First-principles data

| formula | space group | system | method | remark | result | lab value |
|---|---|---|---|---|---|---|
| Co3Si | Pm-3m | FM | PBEsol | - | V/N 10.1 A^3/atom | - |
| I-42d CuInS2(110) covered by Fd-3m La2Zr2O7(110) | - | - | r²SCAN+rVV10 | - | interface separation energy 0.73 J m-2; shortest interatomic distance across the interface 2.04 angstrom; interfacial dipole -1.48 eV | - |
| Mg4SnSi | R-3m | at 300 K | r2SCAN | - | κph 5.2 W/mK; isotopically pure lattice thermal conductivity 5.4 W/mK; phonon thermal conductivity κph in grains of size 100 nm 3.5 W/mK; phonon thermal diffusivity 3.2 mm²/s; isochoric volumetric heat capacity 1.63 MJ/(m³ K); anharmonic linewidth/frequency (heat-capacity-weighted, %) 1.5 | Mg2Si0.5Sn0.5 (alloy, Fm-3m): thermal conductivity 1.9 W/(m K) (298 K, lattice part) |
| GaP | - | Au diffusing interstitially, charge state +1 | HSE06 | In earlier runs, with structures that HSE06 relaxed itself, its barrier was 0.37 eV, so r2SCAN's may not suit this or the later methods | energy barrier for migration in three dimensions 0.48 eV | - |
| RbInTe2 | I4/mcm | - | AMSET without the carriers' screening of phonons (r²SCAN's bands fitted to HSE06's, with spin-orbit coupling) | - | polar optical phonon (POP) fraction of intrinsic electron scattering at 600 K 99 %; n-type power factor anisotropy at 600 K (AMSET, best-axis peak over worst-axis value at the same doping) 2.4; maximum n-type power factor along the best axis at 600 K (AMSET) 13.0 μW/(cm K²); electrical conductivity at an electron concentration of 10¹⁹ cm⁻³ and 600 K (AMSET) 46 S/cm; μe (n = 10¹⁹ cm⁻³, 600 K, AMSET) 29 cm² V⁻¹ s⁻¹ | - |
| LuScZnIn | I4/mmm | - | HSE06 | - | computed bandgap energy 0.00 eV | - |
| BaMg3Si2 | C2/m | - | r2SCAN | - | single-crystal elastic constant C11 94.3 GPa; single-crystal elastic constant C12 23.5 GPa; single-crystal elastic constant C13 21.4 GPa; single-crystal elastic constant C22 98.4 GPa; single-crystal elastic constant C23 29.5 GPa; single-crystal elastic constant C33 83.6 GPa | - |
| Sr2IrC | Immm | - | r²SCAN+rVV10 | - | EFG tensor eigenvalue Vzz for Sr 5.35 ×10²¹ V/m²; Sr-site field-gradient asymmetry parameter 0.58; abs(CQ) for Sr 39.5 MHz; max. NQR freq. (Sr) 6.39 MHz; EFG tensor eigenvalue Vzz for C -5.32 ×10²¹ V/m²; C-site field-gradient asymmetry parameter 0.08 | - |